DFT results

BiIrSr4 (C2/c, monoclinic)
functional: r²SCAN
energy above the convex hull: 82 meV atom⁻¹
E_coh: 3.30 eV/atom
Fermi-level density of states: 0.40 per eV per atom
unrenormalized Sommerfeld coefficient γ_0: 5.64 mJ/(mol K²)
density: 5.69 g cm⁻³
ΔE_f with SOC: -0.514 eV/atom

YCa (P4/nmm, tetragonal)
functional: r²SCAN
energy above the convex hull: 68 meV atom⁻¹
E_coh: 3.03 eV/atom
Fermi-level density of states: 0.94 per eV per atom
unrenormalized Sommerfeld coefficient γ_0: 4.44 mJ/(mol K²)
density: 2.82 g cm⁻³

Sc2C (P6_3/mmc, hexagonal)
functional: r²SCAN
energy above the convex hull: 46 meV atom⁻¹
Fermi-level density of states: 0.45 per eV per atom
unrenormalized Sommerfeld coefficient γ_0: 3.15 mJ/(mol K²)
density: 3.13 g cm⁻³

AuNiNb (P-6m2, hexagonal)
functional: r²SCAN
energy above the convex hull: 99 meV atom⁻¹
E_coh: 4.96 eV/atom
Fermi-level density of states: 0.74 per eV per atom
unrenormalized Sommerfeld coefficient γ_0: 5.25 mJ/(mol K²)
density: 12.83 g cm⁻³
ΔE_f with SOC: -0.157 eV/atom

WPd6Pt2 (C2/m)
functional: r²SCAN
energy above the convex hull: 0.0 meV atom⁻¹
E_coh: 5.03 eV/atom
Fermi-level density of states: 0.69 per eV per atom
unrenormalized Sommerfeld coefficient γ_0: 14.49 mJ/(mol K²)
density: 14.96 g cm⁻³
ΔE_f with SOC: -0.147 eV/atom

Y5Pt2As (I4/mcm)
functional: r²SCAN
energy above the convex hull: 88 meV atom⁻¹
E_coh: 5.47 eV/atom
Fermi-level density of states: 0.70 per eV per atom
unrenormalized Sommerfeld coefficient γ_0: 13.12 mJ/(mol K²)
density: 7.72 g cm⁻³
ΔE_f with SOC: -1.111 eV/atom

In3PdLa2 (Pmm2, orthorhombic)
functional: r²SCAN
energy above the convex hull: 41 meV atom⁻¹
E_coh: 3.93 eV/atom
Fermi-level density of states: 0.56 per eV per atom
unrenormalized Sommerfeld coefficient γ_0: 7.92 mJ/(mol K²)
density: 7.46 g cm⁻³

Fe2ScGe2 (I4/mmm, tetragonal)
functional: r²SCAN
energy above the convex hull: 20 meV atom⁻¹
E_coh: 4.61 eV/atom
Fermi-level density of states: 0.37 per eV per atom
unrenormalized Sommerfeld coefficient γ_0: 4.30 mJ/(mol K²)
density: 6.46 g cm⁻³

Ga2IrSr (P6_3/mmc, hexagonal)
functional: r²SCAN
energy above the convex hull: 34 meV atom⁻¹
E_coh: 4.26 eV/atom
Fermi-level density of states: 0.59 per eV per atom
unrenormalized Sommerfeld coefficient γ_0: 5.60 mJ/(mol K²)
density: 8.01 g cm⁻³
ΔE_f with SOC: -0.607 eV/atom

Au2CeNa2Se4 (C2/m, monoclinic)
functional: r²SCAN
energy above the convex hull: 81 meV atom⁻¹
E_coh: 3.64 eV/atom
Fermi-level density of states: 0.64 per eV per atom
unrenormalized Sommerfeld coefficient γ_0: 13.68 mJ/(mol K²)
density: 6.80 g cm⁻³
ΔE_f with SOC: -1.072 eV/atom

Rh2NbGe (I4/mmm)
functional: r²SCAN
energy above the convex hull: 67 meV atom⁻¹
E_coh: 5.85 eV/atom
Fermi-level density of states: 0.51 per eV per atom
unrenormalized Sommerfeld coefficient γ_0: 4.84 mJ/(mol K²)
density: 10.46 g cm⁻³

CoCu7Sr2Ba6O24 (Pmm2, orthorhombic)
functional: r²SCAN
energy above the convex hull: 169 meV atom⁻¹
E_coh: 4.43 eV/atom
Fermi-level density of states: 0.35 per eV per atom
unrenormalized Sommerfeld coefficient γ_0: 32.8 mJ/(mol K²)
density: 6.40 g cm⁻³

BaSrCu (Pm)
functional: r2SCAN+rVV10
energy above the convex hull: 63 meV atom⁻¹
E_coh: 2.74 eV/atom
Fermi-level density of states: 0.59 per eV per atom
unrenormalized Sommerfeld coefficient γ_0: 4.14 mJ/(mol K²)
density: 3.71 g cm⁻³

Ta2HfN4 (Cmcm, orthorhombic)
functional: r²SCAN
energy above the convex hull: 59 meV atom⁻¹
E_coh: 7.36 eV/atom
Fermi-level density of states: 0.36 per eV per atom
unrenormalized Sommerfeld coefficient γ_0: 5.88 mJ/(mol K²)
density: 12.76 g cm⁻³
ΔE_f with SOC: -1.433 eV/atom

GaAu6Ge2 (C2/m, monoclinic)
functional: r²SCAN
energy above the convex hull: 104 meV atom⁻¹
E_coh: 3.41 eV/atom
Fermi-level density of states: 0.37 per eV per atom
unrenormalized Sommerfeld coefficient γ_0: 7.74 mJ/(mol K²)
density: 13.06 g cm⁻³
ΔE_f with SOC: 0.046 eV/atom

W5Si3 (I4/mcm)
functional: r²SCAN
energy above the convex hull: 20 meV atom⁻¹
E_coh: 6.89 eV/atom
Fermi-level density of states: 0.46 per eV per atom
unrenormalized Sommerfeld coefficient γ_0: 8.64 mJ/(mol K²)
density: 14.58 g cm⁻³
ΔE_f with SOC: -0.134 eV/atom
observed: density = 14.4 g/cm³ (298 K), formation enthalpy = -170 kJ/mol